{"formula": "Sc15InTa16O64", "sg": "C2", "xc": "DFT-r2SCAN", "unit cell volume [Å³]": 2241, "number of formula units Z": 2}
{"formula": "SrAu2ZnGa", "sg": "I-4m2", "xc": "DFT-PBEsol", "unit cell volume (Z = 2) [Å³]": 210.5}